Simulation summary

LDA gives HfTi2InB (#123) a density of states within about 0.2 eV of the Fermi energy of 0.709 states/eV per atom. PBEsol predicts that Mg4Pt3In (P4/mmm) has a density of states within about 0.2 eV of the Fermi energy of 0.310 states/eV per atom.